Calculated properties

Compound, Space group, Method, Result
ScNbMnFe, P-43m, MACE-MPA-0 (machine-learned potential), unit cell volume 240.9 Å³; number of atoms in the cell 16
SrCaZnP2, Cmc2_1, HSE, unit cell volume 469.5 Å³; number of atoms in the cell 20; volume per atom 23.48 Å³
ordered Ge0.4Si0.6C, Imm2, rVV10, unit cell volume (20 atoms) 253.2 Å³; volume per atom 12.66 Å³
Cu2CdSiSe4, I-42m, vdW-DF2, unit cell volume 406.4 Å³; number of formula units Z 2
Sc4Tl4Te7Se, R3m, PET-OMAD-S (machine-learned potential), unit cell volume (hexagonal axes) 1419 Å³; number of atoms in the cell 48
cubic perovskite calcium stannate, Pm-3m, PET-MAD-S 1.6 (machine-learned potential), unit-cell volume (5 atoms) 64.89 Å³
PtI3Cl, Pc, r2SCAN+rVV10, unit cell volume (Z = 2) 323.5 Å³; volume per atom 32.35 Å³
C14H11N3O2S, P-1, r2SCAN+rVV10, cell volume 623.1 Å³; number of formula units Z 2; volume per atom 10.05 Å³
In2CrS4, Imma, r²SCAN, cell volume (28 atoms) 611.2 Å³
Ca3Pd7In2, R-3m, r²SCAN, "volume of the conventional unit cell (hexagonal axes, Z = 3) 706.3 Å³"
V10Fe, C2/m, r²SCAN, unit cell volume (Z = 2) 282.8 Å³; volume per atom 12.85 Å³
Al5C3N, P63mc, r²SCAN, cell volume 203.2 Å³; number of formula units Z 2
Rb3RhH6, Fm-3m, MACE-MPA-0 (machine-learned potential), conventional cell volume 642.0 Å³; number of atoms in the cell 40; volume per atom 16.05 Å³
FeB-type hafnium monoboride, Pnma, GGA-PBEsol, unit cell volume 101.4 Å³; number of atoms in the cell 8
Au3Sn6BiSb2, C2/m, PET-OMat-S (machine-learned potential), unit cell volume (24 atoms) 644.6 Å³
CdAl2O4 (cadmium aluminate), R3m, MACE-MPA-0 (machine-learned potential), volume of the conventional unit cell (hexagonal axes) 473.1 Å³; number of atoms in the cell 42
Co2PdNi6, C2/m, MACE-MPA-0 (machine-learned potential), cell volume 207.3 Å³; number of formula units Z 2
Tl4Nb2S11, P-1, r2SCAN+D4, unit cell volume (34 atoms) 891.1 Å³
Sn2InN, R3m, HSE, "conventional cell volume (hexagonal axes, Z = 3) 252.5 Å³"
SmNiBN, P4/nmm, r²SCAN, unit cell volume (Z = 2) 95.68 Å³; volume per atom 11.96 Å³
In2Cr3F8, P-1, r2SCAN+U+rVV10, cell volume 218.8 Å³; number of formula units Z 1; volume per atom 16.83 Å³
Li2MoS4, Fd-3m, HSE, unit cell volume (56 atoms) 1129 Å³
Sr2LuPO6, Fm-3m, MS0, cell volume V 474.4 Å³; number of atoms in the cell 40
Be5Cl6F4, I-4, r²SCAN, volume of the conventional unit cell (30 atoms) 698.4 Å³